Simulation summary

1. Sn8S3Se4Te (space group P4/mmm): LDA volume of the conventional unit cell 413.2 Å³, number of atoms in the cell 16
2. ZrSSe (space group No. 186): r²SCAN+D3(BJ) cell volume 146.4 Å³, number of formula units Z 2, volume per atom 24.41 Å³
3. B20 RuGe (space group No. 198): OFR2 unit cell volume (8 atoms) 113.4 Å³, volume per atom 14.17 Å³
4. RuO2 (space group No. 136): LDA conventional cell volume 60.64 Å³, number of atoms in the cell 6
5. WPt3 (space group I4/mmm): RPBE volume of the unit cell 125.6 Å³, number of formula units Z 2, volume per atom 15.70 Å³
6. Fe3Al2B2 (space group No. 65): PBEsol cell volume V (Z = 2) 134.4 Å³
7. alpha-Li3BO3: HSE06+D3 cell volume V (Z = 4) 229.6 Å³
8. MgCdIn4O8 (space group F-43m): PET-MAD-S 1.6 (machine-learned potential) unit cell volume 746.9 Å³, number of formula units Z 4
9. Rb2NaZnF6 (space group Fm-3m): HSE06 unit cell volume (Z = 4) 618.9 Å³
10. ScCo2BSi (space group I4mm): TM unit cell volume 115.0 Å³, number of formula units Z 2, volume per atom 11.50 Å³
11. Bi3InS6 (space group P21/m): r2SCAN volume of the conventional unit cell 535.8 Å³, number of formula units Z 2
12. Au2AsPO8 (space group No. 5): vdW-DF2 (remark: doubtful: it relaxed to a cell whose proportions differ from the given one's by over 8%) unit cell volume 374.7 Å³, number of formula units Z 2
13. TiVI6 (space group No. 162): r²SCAN+rVV10 volume of the unit cell 283.8 Å³, number of atoms in the cell 8
14. GaV(P2O7)2 (space group P-1): r²SCAN+rVV10 conventional cell volume 487.2 Å³, number of formula units Z 2
15. B2Al2PAs3 (space group No. 8): SevenNet-0 (machine-learned potential) conventional cell volume (16 atoms) 286.9 Å³, volume per atom 17.93 Å³
16. ZnSiO3 (space group Ibam): MACE-MPA-0 (machine-learned potential) unit-cell volume 581.0 Å³, number of atoms in the cell 40